First-principles data

r2SCAN predicts that Ca2Au2Pb in P4/mbm has a total spin moment of 0.00 μB per formula unit. HSEsol gives BaTa₂O₆ (barium metatantalate) in Pbam a total spin moment of 0.00 μB per formula unit. r2SCAN gives CsCdBSe3 in Aem2 a total spin moment of 0.00 μB per formula unit. LDA (VWN) gives BaVO₃ in Pm3̄m a total spin moment of 0.23 μB per formula unit. r²SCAN+U+rVV10 predicts that TiOBr (titanium oxybromide) in Pmmn has a total spin moment of 0.00 μB per formula unit. r2SCAN predicts that BeAl₂SiN₄ in Pna2₁ has a total spin moment of 0.00 μB per formula unit. r²SCAN+U gives NaTaVO₅ in C2/c a total spin moment of 0.00 μB per formula unit. PBEsol gives InFeGa in Cmcm a total spin moment of 0.16 μB per formula unit. r²SCAN+D4 predicts that GeTe (germanium telluride) in P6₃mc has a total spin moment of 0.00 μB per formula unit. r²SCAN+rVV10 gives Dy(HCO₂)₃ (dysprosium formate) in R3m (remark: 4f moments left out) a total spin moment of 0.00 μB per formula unit. r²SCAN+rVV10 gives KC₈Br in Cmmm a total spin moment of 0.00 μB per formula unit. LAK gives Nb₂VSnO₈ in Imm2 (remark: another spin order may be lower) a total spin moment of 2.92 μB per formula unit. r²SCANh gives Ag₃PS₄ (silver thiophosphate) in I4̄3m a total spin moment of 0.00 μB per formula unit. r2SCAN predicts that Sr₅Br₈ in P4/n has a total spin moment of 0.00 μB per formula unit. r²SCAN+U gives Cs₃UF₇ in Cm a total spin moment of 2.00 μB per formula unit. r2SCAN gives hexagonal GOS a total spin moment of 0.00 μB per formula unit.